tetragonal ScGeNbN4 (P41) / a learned potential, harmonic, at constant volume, without any electrons' part, on a structure that the potential relaxed and DFT didn't / harmonic phonon heat capacity at 298 K calculated with a machine-learned potential: 123.2 J/(mol K)
Ni(O2)F (C2221) / r²SCAN+U / 50 K vibrational entropy: 4.4 J/(mol K) / 100 K vibrational entropy: 18.8 J/(mol K) / 200 K vibrational entropy: 50.8 J/(mol K) / 298 K vibrational entropy: 78.4 J/(mol K) / 600 K vibrational entropy: 137.6 J/(mol K) / 1000 K vibrational entropy: 186.0 J/(mol K)
orthorhombic ordered Na0.5Li0.5AuGe (Imm2) / r²SCAN, harmonic / ω_upper/ω_lower of the lowest phonon gap (r2SCAN, 1 if none): 1.33 / zero-point energy EZP from r2SCAN phonons: 25.7 meV per atom / r²SCAN-calculated S_vib at 298 K: 118.5 J/(mol K)
tetragonal calcium ruthenium iron phosphide CaRuFeP2 (I-4m2) / PBEsol+DMFT / Sommerfeld constant: 5.015 mJ/(mol K²)
monoclinic La6Sb3Se2S (C2/m) / r²SCAN+rVV10 / energy above the convex hull: 21 meV per atom / cohesive energy: 5.44 eV per atom / DOS at EF: 0.43 per eV per atom / band-structure Sommerfeld coefficient γ_band: 12.2 mJ/(mol K²) / theoretical density: 6.22 g/cm^3 / formation enthalpy with spin-orbit coupling: -1.919 eV per atom
Cu4Au3Zn4 (Immm) / r2SCAN / energy above the convex hull: 72 meV per atom / cohesive energy: 2.97 eV per atom / DOS at EF: 0.24 per eV per atom / band-structure Sommerfeld coefficient γ_band: 6.3 mJ/(mol K²) / theoretical density: 11.96 g/cm^3 / formation enthalpy with spin-orbit coupling: -0.094 eV per atom
monoclinic yttrium carbide YC2 (C2/m) / r2SCAN / 50 K vibrational entropy: 2.4 J/(mol K) / 100 K vibrational entropy: 12.0 J/(mol K) / 200 K vibrational entropy: 34.2 J/(mol K) / 298 K vibrational entropy: 53.1 J/(mol K) / 600 K vibrational entropy: 94.8 J/(mol K) / 1000 K vibrational entropy: 129.6 J/(mol K); vs expt.: YC2 (I4/mmm): standard entropy = 13 cal/(mol K) (298 K)
Fe72Co18P10 metallic glass (at.%) / r2SCAN (remark: a learned potential made the glass; some cells are partly ordered) / phonon contribution to the entropy at room temperature: 3.48 k_B per atom / ZPE: 38.4 meV per atom
amorphous W57B31Mo12 / r2SCAN (remark: a learned potential made the glass) / phonon contribution to the entropy at room temperature: 3.30 k_B per atom / ZPE: 50.4 meV per atom
orthorhombic Hf-Pt-Zn compound HfPt4Zn3 (Pmma) / r²SCAN, harmonic, at constant volume / constant-volume heat capacity at 298 K (r2SCAN, harmonic approximation): 192.8 J/(mol K)
trigonal yttrium hafnium nitride YHf2N3 (P-3m1) / r2SCAN / energy above the convex hull: 16 meV per atom / cohesive energy: 7.14 eV per atom / DOS at EF: 0.25 per eV per atom / band-structure Sommerfeld coefficient γ_band: 3.48 mJ/(mol K²) / theoretical density: 10.87 g/cm^3 / formation enthalpy with spin-orbit coupling: -1.938 eV per atom
trigonal magnesium strontium sulfide Mg2SrS3 (P-3m1) / PET-OMAD-S (machine-learned potential) / S at 298.15 K: 172.20 J/(mol K)